First-principles data

## Ga3Ir2Li3 [R3m, rhombohedral]
DFT (r2SCAN) results
heat of formation: -0.5 eV atom⁻¹

## Cd2OSe [I-42d, tetragonal]
N12 results
heat of formation: -0.7 eV atom⁻¹

## CH6N6O [P2_1/c, monoclinic]
r2SCAN+rVV10 results
heat of formation: -0.2 eV atom⁻¹

## Zn2EuP2 [P-3m1, trigonal]
r2SCAN+D4 results
heat of formation: -0.9 eV atom⁻¹

## Ag2AuS2 [I4/mmm]
r2SCAN+rVV10 results
heat of formation: -0.1 eV atom⁻¹

## Cu2RhMg [I-4m2, tetragonal]
DFT (r2SCAN) results
heat of formation: -0.1 eV atom⁻¹

## TiScNa2S4 [P2/m, monoclinic]
optPBE-vdW results
heat of formation: -1.7 eV atom⁻¹

## In2KRbO2 [Cm, monoclinic]
DFT (r2SCAN) results
heat of formation: -1.2 eV atom⁻¹

## OsCdNa2O6 [P2_1/c, monoclinic]
DFT (r2SCAN) results
heat of formation: -1.4 eV atom⁻¹

## CoSbO3 [P2_1/c, monoclinic]
r2SCAN+U+rVV10 results
heat of formation: -1.5 eV atom⁻¹

## ZnSi2As2Te2 [P-421m]
hybrid DFT (HSE06) results
heat of formation: -0.2 eV atom⁻¹

## AuPdCa2 [Fm-3m, cubic]
revTPSS results
heat of formation: -0.6 eV atom⁻¹

## KNaVSe3 [C2/c]
r2SCAN+rVV10 results
heat of formation: -1.1 eV atom⁻¹

## HfAuZn [P-6m2]
DFT (r2SCAN) results
heat of formation: -0.4 eV atom⁻¹

## PdRh3La2P4 [P-4m2, tetragonal]
DFT (r2SCAN) results
heat of formation: -1.2 eV atom⁻¹

## GaPd2Mg8 [Cm, monoclinic]
DFT (r2SCAN) results
heat of formation: -0.3 eV atom⁻¹

## Au2Cs3Cl3IBr [I-4m2, tetragonal]
DFT (PBEsol) results
heat of formation: -1.2 eV atom⁻¹

## AlIn2N3 [Cmc2_1, orthorhombic]
DFT (r2SCAN) results
heat of formation: -0.6 eV atom⁻¹

## In3La4 [R-3, rhombohedral]
SOGGA results
remark: doubtful: it includes the strain energy of another functional's geometry
heat of formation: -0.4 eV atom⁻¹

## Zr2CuN3 [P6_3/mmc, hexagonal]
DFT (r2SCAN) results
heat of formation: -1.4 eV atom⁻¹

## Mn5FeAs4 [P-4m2]
DFT (r2SCAN) results
heat of formation: -0.3 eV atom⁻¹

## SrLa2Rh2 [C2/m]
DFT (r2SCAN) results
heat of formation: -0.6 eV atom⁻¹

## Y2ScO4HSe [R-3m, rhombohedral]
r2SCAN+rVV10 results
heat of formation: -3.1 eV atom⁻¹

## mercurous sulfate [P2/c, monoclinic]
LAK results
heat of formation: -1.0 eV atom⁻¹
experiment: formation enthalpy -743.09 kJ/mol (298 K)

## Ti3La2O9 [P2/m, monoclinic]
DFT (r2SCAN) results
heat of formation: -3.6 eV atom⁻¹

## Ti3S3Se2Te [P3m1]
rev-vdW-DF2 results
heat of formation: -1.2 eV atom⁻¹

## RhNaK2Br6 [P2_1/c, monoclinic]
r2SCAN+rVV10 results
heat of formation: -1.4 eV atom⁻¹

## δ-molybdenum mononitride [P6_3mc, hexagonal]
DFT (r2SCAN) results
heat of formation: -0.5 eV atom⁻¹
experiment: MoN (phase not stated): formation enthalpy -70 kJ/mol

## Y2OS2 [Ibam]
SevenNet-0 (machine-learned potential) results
heat of formation: -2.6 eV atom⁻¹

## CrMnSr2N4 [Pmmn, orthorhombic]
DFT (r2SCAN) results
heat of formation: -0.9 eV atom⁻¹

## Mo3Hf2N4 [P-3m1, trigonal]
PET-OMat-S (machine-learned potential) results
heat of formation: -0.9 eV atom⁻¹

## Cu0.625Ag0.375GaS2 [I-42d, tetragonal], randomly substituted solid solution
DFT (r2SCAN) results
heat of formation: -0.7 eV atom⁻¹